r2SCAN+rVV10, harmonic, at constant volume run on MgCd3Te4 (P-43m) finished: harmonic heat capacity at 298 K by r2SCAN = 192.8 J/(mol K)